Computed values

Q: What does PBEsol+D3 give for CaOSeZn (P63mc, No. 186)?
A: The Debye temperature ΘD from the average sound velocity is 336.7 K.

Q: What does PBEsol give for BeMgP4Sn2 (I-42m, No. 121)?
A: The Debye temperature ΘD from the average sound velocity is 369.8 K.